rhombohedral Ti₈C₅ [R3̄m]; DFT-PBE; unit cell volume (hexagonal axes, Z = 3) 484.7 Å³
tetragonal SrZn₂Ge₂ [I4/mmm]; optB88-vdW; conventional cell volume 215.6 Å³; number of formula units Z 2
rhombohedral In₂Ga₅N₇ [R3m]; DFT-PBEsol; unit cell volume (hexagonal axes) 525.3 Å³; number of atoms in the cell 42
orthorhombic RbNaAuAs [Ama2]; DFT-PBEsol; cell volume V 444.3 Å³; number of formula units Z 4
orthorhombic YZr₃N₄ [Cmmm]; DFT-r2SCAN; volume of the unit cell (16 atoms) 201.3 Å³
monoclinic C₁₀N₂SeF₆ [P2₁]; r2SCAN+rVV10; conventional cell volume 456.4 Å³; number of atoms in the cell 38
Cs2HgPo2 [C2/m]; DFT-PBEsol; conventional cell volume 513.6 Å³; number of atoms in the cell 10
cubic Ca₈Co [Fm3̄m]; GAM; cell volume V (36 atoms) 1356 Å³
rhombohedral MoS₂; PBE+D3(BJ); cell volume (hexagonal axes, Z = 3) 154.4 Å³
tetragonal RuNi₃Al₄ [P4/mmm]; DFT-r2SCAN; conventional cell volume 97.48 Å³; number of formula units Z 1; volume per atom 12.19 Å³
La4Pt4MgCd [C2/m]; PET-MAD-S 1.6 (machine-learned potential); unit-cell volume 479.8 Å³; number of formula units Z 2; volume per atom 23.99 Å³
SrB2S4 [P21/c]; DFT-r2SCAN; unit-cell volume (28 atoms) 532.0 Å³